{"compound": "MgLaY", "space_group": "I4mm", "system": "[110], [001] shear strain component = +2.25%", "method": "HSE12", "calculated band gap [eV]": 0.00}
{"compound": "Hf5AgSn3 (11-22)", "space_group": "P63/mcm", "method": "DFT-PBEsol", "work function [eV]": 4.11}
{"compound": "Sr3Ir4Zn2", "space_group": "C2/m", "method": "DFT-r2SCAN", "net magnetic moment [μB/atom]": 0.00}
{"compound": "YCoSn2", "space_group": "Immm", "method": "DFT-r2SCAN", "states at the Fermi level per eV per atom of its element (Y 4d)": 0.40, "states at the Fermi level per eV per atom of its element (Co 3d)": 0.77, "states at the Fermi level per eV per atom of its element (Sn 5s)": 0.025, "states at the Fermi level per eV per atom of its element (Sn 5p)": 0.17}
{"compound": "ScPtCuIn", "space_group": "F-43m", "system": "on the lattice of ScPtPdIn", "method": "MACE-MPA-0 (machine-learned potential)", "lowest optical phonon at the zone centre (negative if imaginary) [cm⁻¹]": 64.60}
{"compound": "Na2TiF6", "space_group": "R3", "method": "DFT-r2SCAN", "hydrostatic piezoelectric coefficient [pC/N]": 3.1, "least principal strain coefficient in a field along the polar axis [pC/N]": -1.5, "largest piezoelectric shear coefficient [pC/N]": 10.1, "largest coupling of a shear thickness vibration [%]": 2.7}
{"compound": "CaPdP", "space_group": "Pmc21", "method": "DFT-HSE06", "calculated band gap [eV]": 0.46}
{"compound": "NiSnTeO6", "space_group": "P-31c", "method": "r2SCAN+U", "Neel temperature [K]": 15, "mean field temperature [K]": 21, "Curie Weiss temperature [K]": -20}
{"compound": "CrTiSnO6", "space_group": "P42nm", "system": "119Sn Mössbauer spectrum", "method": "DFT-r2SCAN", "isomer shift against CaSnO3 or SnO2 (Sn) [mm/s]": 0.11, "quadrupole splitting (Sn) [mm/s]": -0.41, "field gradient Vzz (Sn) [×10²¹ V/m²]": 4.96, "field gradient's asymmetry (Sn)": 0.07}
{"compound": "C12H32Er2O22", "space_group": "P-1", "method": "r2SCAN+rVV10", "mean Bader basin volume (Er) [Å³]": 11.9, "mean Bader basin volume (H) [Å³]": 3.4, "mean Bader basin volume (C) [Å³]": 6.7, "mean Bader basin volume (O) [Å³]": 16.2}
{"compound": "Mg4SnGe11Se24", "space_group": "P2", "method": "r2SCAN+rVV10", "bulk modulus [GPa]": 42}
{"compound": "Cr3Sb(PO4)4", "space_group": "Pm", "method": "r2SCAN+U", "Curie Weiss temperature [K]": 3.6}
{"compound": "GaRhF6", "space_group": "R-3", "method": "PET-MAD-S 1.6+D3(BJ) (machine-learned potential)", "lowest optical phonon at the zone centre (negative if imaginary) [cm⁻¹]": 176.2}
{"compound": "Mg2Zn3Ga2", "space_group": "C2/m", "method": "DFT-r2SCAN", "resistivity times mean free path along worst axis [×10⁻¹⁶ Ω m²]": 22.0}
{"compound": "CsMg4Pb2", "space_group": "R-3m", "method": "DFT-r2SCAN", "states at Fermi level with spin-orbit coupling [per eV per atom]": 0.31}
{"compound": "BaMo(BO3)2", "space_group": "P-1", "method": "r2SCAN+U", "field gradient Vzz (Ba) [×10²¹ V/m²]": 2.99, "field gradient's asymmetry (Ba)": 0.85, "quadrupole coupling size (Ba) [MHz]": 17.1, "highest NQR line (Ba) [MHz]": 9.52, "field gradient Vzz (Mo) [×10²¹ V/m²]": -12.1, "field gradient's asymmetry (Mo)": 0.44}
{"compound": "TiTaO4", "space_group": "P21/c", "system": "(010) surface, 9.4 Å film", "method": "DFT-r2SCAN", "mean distance to the nearest neighbour [Å]": 1.922, "distance between the film's outermost nuclei [Å]": 9.088, "shortest distance between two atoms [Å]": 1.866}
{"compound": "Mn8O21", "space_group": "P-1", "method": "r2SCAN+U", "volume [Å³/atom]": 13.1}
{"compound": "BaS4O13", "space_group": "C2/c", "method": "DFT-r2SCAN", "energy above hull [meV/atom]": 0.0, "cohesive energy [eV/atom]": 4.43, "density [g/cm³]": 2.99}
{"compound": "La4O4Se3", "space_group": "Amm2", "system": "for T = 300 K", "method": "DFT-r2SCAN", "frequency below which heat is carried (50%) [cm-1]": 50, "frequency below which heat is carried (90%) [cm-1]": 173}
{"compound": "La2PdCu3Al4", "space_group": "P-4m2", "method": "DFT-r2SCAN", "reflectance (450 nm) [%]": 52, "reflectance (550 nm) [%]": 51, "reflectance (633 nm) [%]": 58, "reflectance (650 nm) [%]": 60}
{"compound": "amorphous Zr72Hf16Si12 oxide", "method": "DFT-r2SCAN", "remark": "a learned potential made the glass", "static dielectric constant": 20.127}
{"compound": "Sc2RhIn", "space_group": "P4/mmm", "method": "DFT-r2SCAN", "reflectance (450 nm) [%]": 43, "reflectance (550 nm) [%]": 47, "reflectance (633 nm) [%]": 50, "reflectance (650 nm) [%]": 51}
{"compound": "Rh(001) on a scheelite-structured CaWO4(112) substrate", "method": "r2SCAN+rVV10 with HSE06 band edges", "electron barrier [eV]": 1.68}
{"compound": "PaBrCl4", "space_group": "Pnnm", "method": "r2SCAN + SOC", "r2SCAN gap with the coupling [eV]": 2.51}
{"compound": "CrB-type YGe", "system": "dilute Sc impurity", "method": "DFT-r2SCAN", "remark": "it replaces Y", "heat of solution at saturation [eV]": 0.20, "change of volume [Å³ per solute atom]": -6.9}
{"compound": "MnAs2S4", "space_group": "C2/m", "method": "r2SCAN+rVV10", "mean phonon frequency (Mn) [cm-1]": 145, "mean phonon frequency (As) [cm-1]": 145, "mean phonon frequency (S) [cm-1]": 223}
{"compound": "Ge2BrCl3", "space_group": "C2/m", "method": "r2SCAN+rVV10", "volume [Å³/atom]": 28.4}
{"compound": "SrInPuBr6", "space_group": "P-31c", "method": "r2SCAN+U", "energy above hull [meV/atom]": 21, "density [g/cm³]": 4.33}
{"compound": "Cd5ZnTe6", "space_group": "R3", "system": "Sb-on-Te substitution (site 3 of 4), sublattice concentration 1/12", "method": "MACE-MPA-0+D3(BJ) (machine-learned potential)", "substitution energy [eV]": 1.20}
{"compound": "MgPd3O6", "space_group": "Cmmm", "system": "neutral Mg monovacancy, simulation box of 40 atoms", "method": "DFT-PBEsol", "remark": "doubtful: the moment doesn't fit the electron count, so bands are partly filled on this k-mesh", "net spin moment of the cell [μB]": 0.812, "largest spin moment on one atom [μB]": 0.080}
{"compound": "Ni0.75Zn0.25CO3", "space_group": "R-3c", "system": "statistically disordered mixed crystal", "method": "r2SCAN+U", "mean sizes of spin moments in atomic spheres (Ni) [μB]": 1.73}